Computed values

DFT (PBEsol) predicts that Hg2Zn5STe6 (space group R3m, #160) (remark: doubtful) has a lattice constant c of 74.33 Å.
DFT (r2SCAN) gives Ta3WS6 (space group R3, #146) (uniaxial strain ∥ [11-20]: +0.8%) a lattice constant c of 18.30 Å, a density of 8.683 g/cm³, a mean distance to the nearest neighbour of 2.431 Å, a shortest distance from S to its first shell of neighbours of 2.405 Å, a longest distance from S to its first shell of neighbours of 2.530 Å and a mean transverse strain of -0.437 %.